When Hf9N8Te8 (space group Pm) is calculated with r2SCAN, the cell volume is 582.0 Å³, the number of formula units Z is 1 and the volume per atom is 23.28 Å³.

We ran r2SCAN on LaSnSb₄ (space group P2₁/m, monoclinic) and found that its cell volume (12 atoms) is 380.3 Å³.

When BiRuO₄ (space group P2₁/c, monoclinic) is calculated with r²SCAN+U, the cell volume (24 atoms) is 304.1 Å³.

When BaPbCl4 (space group P4/mmm) is calculated with LDA, the cell volume (6 atoms) is 168.1 Å³.

We ran r²SCAN+rVV10 on Co₇Ga (space group Fm-3m, cubic) and found that its cell volume (Z = 4) is 354.0 Å³.

We ran PET-MAD-S 1.6 (machine-learned potential) on FrPdH₂ (space group Cmcm, orthorhombic) (remark: doubtful: it relaxed to a cell whose proportions differ from the given one's by over 8%) and found that its cell volume (Z = 4) is 386.8 Å³ and its volume per atom is 24.18 Å³.

When AgCd₂GaTe₄ (space group I-4, tetragonal) is calculated with r²SCAN+rVV10, the cell volume is 517.3 Å³ and the number of formula units Z is 2.

We ran SevenNet-0+D3(BJ) (machine-learned potential) on GaAl₂PAs₂ (space group Cm, monoclinic) and found that its cell volume is 262.9 Å³, its number of formula units Z is 2 and its volume per atom is 21.91 Å³.

When ZnSnSiO₅ (space group C2/c, monoclinic) is calculated with SG4, the cell volume is 400.0 Å³ and the number of formula units Z is 4.

When Al3BP4 (space group Amm2) is calculated with PBEsol, the cell volume is 289.5 Å³, the number of formula units Z is 2 and the volume per atom is 18.10 Å³.

When LiLu₂NbO₆ (space group R3, rhombohedral) is calculated with r2SCAN, the cell volume (hexagonal axes, Z = 3) is 379.1 Å³.

We ran r2SCAN on PtNi₃Si₄ (space group Pm, monoclinic) and found that its cell volume is 101.8 Å³ and its number of formula units Z is 1.

When Ge₂HgS₂Te (space group P-3m1, trigonal) is calculated with r2SCAN, the cell volume (Z = 1) is 133.9 Å³.

When TiV8W3 (space group P3m1) is calculated with r2SCAN, the cell volume (12 atoms) is 170.2 Å³.

We ran r2SCAN on Ag3Sn5P6 (space group I-42m) and found that its cell volume (Z = 4) is 1319 Å³ and its volume per atom is 23.56 Å³.

When CoRh₃Te₄Br₄ (space group R3m, rhombohedral) is calculated with rVV10, the cell volume (hexagonal axes) is 921.9 Å³ and the number of formula units Z is 3.

When tungsten phosphide (WP) (space group P-6m2, hexagonal) is calculated with revPBE, the cell volume is 29.53 Å³ and the number of formula units Z is 1.

When alpha-zirconium is calculated with r2SCAN, the cell volume (2 atoms) is 47.00 Å³.

We ran r2SCAN on IrPb₂ (space group Fm-3m, cubic) and found that its cell volume is 291.6 Å³, its number of atoms in the cell is 12 and its volume per atom is 24.30 Å³.

When W₂Mo₂Co (space group Cm, monoclinic) is calculated with EAM (force field), the cell volume is 152.6 Å³ and the number of atoms in the cell is 10.

When magnesium hafnate (MgHfO₃) (space group R-3, rhombohedral) is calculated with r²SCAN+rVV10, the cell volume (hexagonal axes) is 341.1 Å³ and the number of formula units Z is 6.

We ran HSE06 on LaCuSb (space group P6₃/mmc, hexagonal) and found that its cell volume (Z = 4) is 297.3 Å³.

We ran LDA on BaIn₂ (space group P6/mmm, hexagonal) and found that its cell volume is 99.78 Å³ and its number of atoms in the cell is 3.

We ran r2SCAN on La₄Co₄Tl (space group Cmc2₁, orthorhombic) and found that its cell volume (36 atoms) is 863.3 Å³.